## Ti2Sn2S5Se3 (space group P3m1, trigonal)
PET-OMat-S+D3(BJ) (machine-learned potential) results
unit cell volume (12 atoms): 260.8 Å³

## Ca2Ge2As3P (space group C2)
HSE results
unit cell volume (16 atoms): 401.3 Å³
volume per atom: 25.08 Å³

## SnHg2Zn2Te5 (space group R3m, rhombohedral)
PBE0-1/3 results
unit cell volume (hexagonal axes, Z = 3): 1023 Å³

## NbMoB4 (space group P6/mmm, hexagonal)
vdW-DF3-opt2 results
unit cell volume: 53.82 Å³
number of formula units Z: 1

## Pu2Rh2In (space group P4/mbm)
r²SCAN results
unit cell volume (10 atoms): 213.6 Å³
volume per atom: 21.36 Å³

## manganese aluminum oxide spinel
vdW-DF2 results
unit cell volume (56 atoms): 585.2 Å³

## lithium chromate (space group R-3, rhombohedral)
r²SCAN results
unit cell volume (hexagonal axes, 126 atoms): 1569 Å³

## MgNi5Sn (space group P4/mmm, tetragonal)
HSEsol results
unit cell volume (Z = 1): 90.15 Å³
volume per atom: 12.88 Å³

## Nb6MoNi (space group I4/mmm, tetragonal)
r²SCAN results
unit cell volume (Z = 2): 269.4 Å³

## VSi4C5 (space group Imm2, orthorhombic)
MACE-MPA-0 (machine-learned potential) results
unit cell volume (20 atoms): 216.4 Å³

## AuGaSeTe (space group P-6m2, hexagonal)
BEEF-vdW results
unit cell volume: 253.3 Å³
number of formula units Z: 2
volume per atom: 31.67 Å³

## In2ZnZrN4 (space group Pm, monoclinic)
SCAN+rVV10 results
unit cell volume: 116.5 Å³
number of formula units Z: 1
volume per atom: 14.56 Å³